Simulation summary

compound & symmetry & functional & result \\
\hline
Ca2CdBiAs & Cmc21 & DFT-HSE06 & unit cell volume (Z = 4) 577.2 Å³ \\
HfTeSe & C2/m & r²SCAN+rVV10 & conventional cell volume (12 atoms) 339.5 Å³; volume per atom 28.29 Å³ \\
monoclinic UZr$_3$S$_4$Se$_4$ & Pm & DFT-r2SCAN & conventional cell volume 240.9 Å³; number of atoms in the cell 12 \\
cubic ordered Ta$_{0.25}$Nb$_{0.75}$C & Pm$\bar{3}$m & DFT-r2SCAN & unit cell volume (8 atoms) 89.75 Å³ \\
trigonal Al$_2$RhIr & P3m1 & PET-OMat-S (machine-learned potential) & volume of the conventional unit cell (Z = 1) 58.90 Å³; volume per atom 14.73 Å³ \\
monoclinic NbNi$_2$Li$_5$O$_8$ & P2 & DFT-r2SCAN & conventional cell volume 141.0 Å³; number of formula units Z 1 \\
monoclinic CrTl$_2$O$_4$ & C2/m & DFT-PBE & cell volume V 554.7 Å³; number of atoms in the cell 28 \\
tetragonal CdCu$_2$Sr$_2$O$_2$S$_2$ & I4/mmm & MACE-MPA-0 (machine-learned potential) & cell volume V (18 atoms) 316.2 Å³ \\
monoclinic CdPb$_4$S$_2$Se$_3$ & Cm & PET-OMat-S (machine-learned potential) & unit cell volume 549.0 Å³; number of formula units Z 2; volume per atom 27.45 Å³ \\
tetragonal W$_2$V$_5$Zr & I4/mmm & DFT-PBEsol & unit cell volume (Z = 2) 232.6 Å³; volume per atom 14.54 Å³ \\
rhombohedral B$_5$N$_2$P$_2$As & R3m & PET-OMat-S (machine-learned potential) & cell volume V (hexagonal axes, Z = 3) 296.0 Å³ \\
monoclinic In$_4$Se$_3$S$_2$ & C2/m & DFT (LDA) & volume of the conventional unit cell (Z = 2) 425.4 Å³; volume per atom 23.64 Å³ \\
rhombohedral MoSn$_2$SiO$_6$ & R3 & r²SCAN+rVV10 & cell volume V (hexagonal axes, 30 atoms) 440.8 Å³ \\
Cd5ZnSe4Te2 & Cm & Stillinger-Weber (force field) & unit cell volume 690.8 Å³; number of atoms in the cell 24 \\
monoclinic Sb$_2$TeSe$_2$ & C2/m & r²SCAN+rVV10 & conventional cell volume (20 atoms) 594.2 Å³ \\
tetragonal ordered PbS$_{0.25}$Se$_{0.75}$ & P4/mmm & GFN1-xTB (tight binding) & unit cell volume (8 atoms) 200.8 Å³; volume per atom 25.10 Å³ \\
monoclinic Ga$_2$Ni$_2$YMg & C2/m & PET-OMat-S (machine-learned potential) & unit cell volume 202.1 Å³; number of formula units Z 2; volume per atom 16.84 Å³ \\
hexagonal AuRbF$_2$ & P6$_3$/mmc & DFT-r2SCAN & conventional cell volume (Z = 2) 206.6 Å³; volume per atom 25.83 Å³ \\
GeCu2O4 & C2/c & DFT-r2SCAN & unit cell volume 302.2 Å³; number of formula units Z 4; volume per atom 10.79 Å³ \\
Na2Ti15N18 & P-31m & DFT-r2SCAN & unit-cell volume (35 atoms) 362.9 Å³ \\
Al4NP2As & R3m & DFT-PBE & unit-cell volume (hexagonal axes) 457.1 Å³; number of atoms in the cell 24; volume per atom 19.04 Å³ \\
cubic Ca$_3$NF$_3$ & Pm$\bar{3}$m & r²SCAN+rVV10 & unit cell volume 108.1 Å³; number of atoms in the cell 7; volume per atom 15.45 Å³ \\
rhombohedral GaAlCaB$_2$O$_7$ & R3c & DFT-PBEsol & cell volume V (hexagonal axes, 72 atoms) 965.2 Å³ \\
Rb4ThO4 & P-421c & DFT-r2SCAN & unit cell volume (18 atoms) 428.9 Å³ \\
tetragonal TiSr$_2$N$_2$Br$_2$ & I4/mmm & LAK & volume of the conventional unit cell 288.9 Å³; number of atoms in the cell 14 \\
ZrGeO4 & P-421m & DFT-PBEsol & unit cell volume (12 atoms) 132.7 Å³ \\
cubic CuNi$_4$Mg & F$\bar{4}$3m & DFT-r2SCAN & conventional cell volume (Z = 4) 288.5 Å³; volume per atom 12.02 Å³ \\
monoclinic LiKRbP & P2$_1$/m & DFT-r2SCAN & unit cell volume 239.5 Å³; number of atoms in the cell 8; volume per atom 29.94 Å³ \\
ZnGa2GeN4 & Pm & DFT-PBEsol & volume of the unit cell 91.07 Å³; number of formula units Z 1 \\
tetragonal AgLaSb$_2$ & P4/nmm & DFT-PBEsol & cell volume (8 atoms) 204.3 Å³ \\
hexagonal Al$_3$Ni$_2$Ce & P6/mmm & r²SCAN0 & volume of the unit cell 98.34 Å³; number of atoms in the cell 6 \\
ScPt & P213 & DFT-r2SCAN & unit cell volume (Z = 4) 147.0 Å³ \\